Computed values

DFT-PBEsol predicts that HfTaNb₂C₂ [#156] has a volume of the unit cell (Z = 1) of 85.18 Å³.

DFT-r2SCAN predicts that ReMnGe2 [C2/m] has a volume of the unit cell (Z = 4) of 247.5 Å³ and a volume per atom of 15.47 Å³.

MS1 predicts that Ba2SrIn3Ge3H3 [R3] has a volume of the unit cell (hexagonal axes) of 845.6 Å³ and a number of atoms in the cell of 36.

DFT-PBEsol gives TaNbC2 [I41/amd] a volume of the unit cell of 175.7 Å³ and a number of formula units Z of 4.

DFT-PBE gives SnSi₂ [#139] a volume of the unit cell of 118.4 Å³ and a number of atoms in the cell of 6.

DFT-r2SCAN predicts that Mg₂NbN₃ [#131] has a volume of the unit cell of 193.8 Å³ and a number of atoms in the cell of 12.

DFT-r2SCAN gives Ta₂CO [#164] a volume of the unit cell (Z = 2) of 90.31 Å³.

DFT-r2SCAN predicts that Co₂Sn₃ [#164] has a volume of the unit cell of 87.72 Å³, a number of atoms in the cell of 5 and a volume per atom of 17.54 Å³.

DFT-HSE06 gives Ta3Mn3Ir3Al2Tl [Imm2] a volume of the unit cell (Z = 2) of 350.4 Å³.

DFT-PBE predicts that WAl₃ [#139] has a volume of the unit cell of 122.1 Å³ and a number of atoms in the cell of 8.

PET-OMat-S (machine-learned potential) gives GeWO5 [I4mm] a volume of the unit cell of 233.9 Å³ and a number of atoms in the cell of 14.

DFT-r2SCAN gives Rb2Sr(O2)2 [I-42d] a volume of the unit cell (28 atoms) of 531.7 Å³.